Computed values

| crystal | space group | system | measured | functional | computed electronic band gap [eV] |
|---|---|---|---|---|---|
| Ga2IrO6 | #58 | - | - | HSE06 | 0.7 |
| C2H7FeO8P | #14 | - | - | r²SCAN+U+rVV10 | 3.5 |
| GeTe2 | #15 | - | GeTe2 (phase not stated): optical gap 0.84 eV (film, annealed at 80 °C, partly crystallised, Tauc plot) | r²SCAN+rVV10 | 0.0 |
| NiAs-type IrSb | - | - | - | r²SCAN+rVV10 | 0.0 |
| CaHgZn2S4 | I-42m | - | - | DD-RSH-CAM with spin-orbit coupling | 3.2 |
| SrNb2O4 | Pbcm | - | - | r2SCAN | 1.3 |
| SrAl2(P2O7)2 | #2 | - | - | HSE06 | 7.3 |
| C17H13BrN4O2 | #2 | - | - | HSE06 | 3.4 |
| Ge3P4 | P-43m | - | - | HSE06 | 0.8 |
| Co4HfNbSi4 | #65 | +2.4% [100] uniaxial strain, lateral dimensions fixed | - | HSE06 | 0.0 |
| YBiO2S | #156 | - | - | LC-ωPBE | 7.8 |
| Ca7Co4Sn13 | #83 | - | - | r2SCAN | 0.0 |